When Mg3TeO6 [C2/c, #15] is calculated with r2SCAN meta-GGA, the bulk modulus B0 is 134 GPa.
When MgScNO [Pmma, #51] is calculated with vdW-DF3-opt2, the harmonic average of the effective mass of holes over crystal directions is 0.566 m_0.
When LiTaSiO5 [P21/c] is calculated with r2SCAN meta-GGA, the energy offset between the first and second valence bands is 0.00 eV.
When MnFeCo2 [P4/mmm, #123] is calculated with r2SCAN meta-GGA, the Vzz(Co) is -0.10 ×10²¹ V/m², the asymmetry parameter of the electric field gradient at Co is 0.00, the Co quadrupolar coupling constant CQ (absolute value) is 0.988 MHz and the highest Co NQR frequency is 0.212 MHz.
We ran r2SCAN meta-GGA on the neutral point defect Vac_Au in beta-Ti3Au (gold-rich environment) and found that its E_f (unrelaxed) is 4.64 eV and its net moment change is 0.0 μ_B.
We ran r²SCAN+rVV10 on CoPt3Te8 [C2/m] and found that its PDOS(EF) of cobalt 3d orbitals per eV per atom of Co is 0.21, its PDOS(EF) of platinum 5d orbitals per eV per atom of Pt is 0.086, its PDOS(EF) of tellurium 5s orbitals per eV per atom of Te is 0.011 and its PDOS(EF) of tellurium 5p orbitals per eV per atom of Te is 0.20.
When FeIr2Al3 [P4/mmm, #123] is calculated with HSE06 hybrid DFT, the frequency of the lowest Γ-point optical mode (negative values denote imaginary frequencies) is 101.6 cm^-1.
We ran r2SCAN meta-GGA on Y2Ti2Si2O11 [P21/c, #14] and found that its average volume per atom is 12 A^3/atom.
We ran r2SCAN meta-GGA on MgCu5Ge2 [P4/mmm, #123] and found that its Vzz(Mg) is 0.02 ×10²¹ V/m².
We ran r²SCAN with HSE06 band edges on the GdSi/InP(100) interface (remark: this method failed a lab check: a barrier's change between two contacts on one III–V crystal; this method failed a lab check: a barrier's change between two nitrides or other such compounds on Si or Ge; 4f levels left out) and found that its ΦBn is -0.04 eV and its ΦBp is 1.38 eV.
We ran r²SCAN+rVV10 on Ba7Sb4O [C2/m] and found that its per-atom electron population of the occupied Ba(5p) states is 5.9, its mean energy of the filled barium 5p states measured from the valence band edge is -13.31 eV, its per-atom electron population of the occupied Sb(5s) states is 1.8, its mean energy of the filled antimony 5s states measured from the valence band edge is -7.63 eV, its per-atom electron population of the occupied Sb(5p) states is 4.9 and its mean energy of the filled antimony 5p states measured from the valence band edge is -0.82 eV.
When CsTlTcCl6 [P-31c, #163] is calculated with r²SCAN+rVV10, the Vzz(Tc) is 0.158 ×10²¹ V/m², the asymmetry parameter of the electric field gradient at Tc is 0.07, the Tc quadrupolar coupling constant CQ (absolute value) is 0.491 MHz, the highest Tc NQR frequency is 0.082 MHz, the Vzz(Cl) is 14.6 ×10²¹ V/m² and the asymmetry parameter of the electric field gradient at Cl is 0.17.
When Y3In2Ga2 [C2/m] is calculated with r2SCAN meta-GGA, the magnetization M is 0.1 μB/atom.
When Y6SnP3S2 [C2/m, #12] is calculated with r2SCAN meta-GGA, the interband ε2 at 0.5 eV is 18, the interband ε2 at 0.75 eV is 8.9, the interband ε2 at 1 eV is 7.4, the interband ε2 at 1.25 eV is 8.2, the interband ε2 at 1.5 eV is 8.2 and the interband ε2 at 2 eV is 5.8.
When CaPd4P2 [Cmmm, #65] is calculated with r2SCAN meta-GGA, the plasma frequency is 3.61 eV, the RMS Fermi velocity is 4.75 ×10⁵ m/s, the ρ0 × λ is 20.3 ×10⁻¹⁶ Ω m², the min. plasma freq. is 3.23 eV, the plasma frequency along the direction where it is highest is 3.94 eV and the figure of merit ρλ along the optimal transport axis is 18.0 ×10⁻¹⁶ Ω m².
When SrPd2Ge [Pnma] is calculated with r2SCAN meta-GGA, the density of states at the Fermi energy is 0.39 per eV per atom.